Calculated properties

Calculations on Ba2EuCaMg2 (I4/mmm) with HISS (remark: not the ground state) yield a volume of the conventional unit cell (Z = 4) of 1071 Å³ and a volume per atom of 44.64 Å³.
With PBE, we obtain for triclinic Ba₃B₆Ge₂O₁₆ (P1̄) a cell volume V of 337.9 Å³ and a number of atoms in the cell of 27.
With r2SCAN+rVV10, we obtain for orthorhombic palladium diselenide a cell volume (12 atoms) of 262.3 Å³ and a volume per atom of 21.86 Å³.
Calculations on K3FeO4 (I4/mmm) with PBEsol yield a volume of the conventional unit cell (Z = 2) of 275.6 Å³ and a volume per atom of 17.22 Å³.
With optB88-vdW, we obtain for monoclinic Ta₅Pt (C2/m) a volume of the conventional unit cell of 211.5 Å³, a number of formula units Z of 2 and a volume per atom of 17.62 Å³.
Calculations on rhombohedral Ta₃W₃Al₂ (R32) with PET-OMAD-S (machine-learned potential) yield a conventional cell volume (hexagonal axes, 24 atoms) of 386.0 Å³.
With r2SCAN+rVV10, we obtain for pyrite-type CdS2 (Pa-3) a cell volume of 251.6 Å³ and a number of atoms in the cell of 12.
Calculations on B20 PtAl (P2₁3) with optB86b-vdW yield a volume of the unit cell (8 atoms) of 117.2 Å³.
With r2SCAN, we obtain for NaSn3Ge2 (P-421m) a cell volume (12 atoms) of 311.4 Å³.
With r2SCAN, we obtain for rhombohedral Ca₂YSbO₆ (R3) a cell volume V (hexagonal axes) of 403.8 Å³ and a number of formula units Z of 3.
With HSE06, we obtain for orthorhombic MgScTiCSn (Pmmm) a unit cell volume of 83.44 Å³ and a number of formula units Z of 1.
Calculations on monoclinic Al₄PtNi (P2/m) with PET-OMat-S (machine-learned potential) yield a unit cell volume of 86.91 Å³ and a number of atoms in the cell of 6.
With r2SCAN, we obtain for M-niobium(V) oxide a volume of the unit cell of 1592 Å³ and a number of formula units Z of 16.
Calculations on monoclinic Cu₂MoO₅ (Cm) with r2SCAN yield a cell volume of 191.7 Å³ and a number of atoms in the cell of 16.
With r2SCAN, we obtain for orthorhombic barium cuprate (Cmcm) a volume of the conventional unit cell of 263.5 Å³ and a number of formula units Z of 4.
Calculations on Sr2GaNbO6 (Fm-3m) with PBEsol yield a conventional cell volume (40 atoms) of 488.9 Å³.
With r2SCAN, we obtain for ScGaAl6 (Cmmm) a conventional cell volume (16 atoms) of 271.2 Å³.
Calculations on tetragonal Ti₃Mo (P4/nmm) with HSE06 yield a unit cell volume of 133.9 Å³ and a number of formula units Z of 2.
Calculations on Sr4Ag2Mn3O8Se2 (I4/mmm) with r2SCAN yield a cell volume V of 559.0 Å³ and a number of atoms in the cell of 38.
Calculations on orthorhombic Sc₄Mg₂NiSi₃ (Amm2) with r2SCAN yield a unit cell volume (20 atoms) of 367.2 Å³.
Calculations on orthorhombic Pb₃Se₂Te (Immm) with PET-OMat-S (machine-learned potential) yield a unit cell volume (Z = 2) of 382.1 Å³.
With r2SCAN+D3(BJ), we obtain for rhombohedral RbGeP (R3m) a conventional cell volume (hexagonal axes, 9 atoms) of 237.7 Å³.
Calculations on tetragonal Ti₂TaMn₃ (P4/mmm) with SevenNet-0 (machine-learned potential) yield a unit cell volume (Z = 1) of 81.70 Å³ and a volume per atom of 13.62 Å³.
With r2SCAN+rVV10, we obtain for orthorhombic Y₂Pt₂Ni (Immm) a volume of the conventional unit cell (Z = 2) of 195.1 Å³.
With r2SCAN, we obtain for tetragonal InGaSb₂ (P4̄m2) a unit cell volume of 255.7 Å³ and a number of formula units Z of 2.
Calculations on RbAsF6 (R-3) with r2SCAN yield a unit cell volume (hexagonal axes, Z = 3) of 361.0 Å³ and a volume per atom of 15.04 Å³.
Calculations on Mg12Be12Al3Si22P47 (P1) with LAK yield a unit cell volume of 1843 Å³, a number of formula units Z of 1 and a volume per atom of 19.20 Å³.
With r2SCAN, we obtain for orthorhombic Zn₅S₃Te₂ (Imm2) a cell volume V (20 atoms) of 457.0 Å³ and a volume per atom of 22.85 Å³.
Calculations on rhombohedral CaCrF₆ (R3̄) with r2SCAN+U yield a volume of the unit cell (hexagonal axes, Z = 3) of 342.7 Å³.
Calculations on monoclinic SnGeSiN₄ (Pm) with PBE yield a unit cell volume of 186.3 Å³, a number of atoms in the cell of 14 and a volume per atom of 13.31 Å³.
Calculations on monoclinic TiCu₅Au₄ (C2/m) with r2SCAN yield a cell volume V of 287.6 Å³ and a number of atoms in the cell of 20.
With r2SCAN, we obtain for tetragonal LaO₂ (I4₁/amd) a cell volume of 247.8 Å³ and a number of atoms in the cell of 12.